DFT results

We ran r²SCAN on RhPd3 (space group I4/mmm) and found that its plasma frequency is 6.04 eV, its Fermi velocity vF (rms) is 5.08 ×10⁵ m/s, its interconnect figure of merit ρλ is 8.05 ×10⁻¹⁶ Ω m², its ωp,min is 5.17 eV, its ωp,max is 6.43 eV and its ρλ product along the best axis is 7.21 ×10⁻¹⁶ Ω m².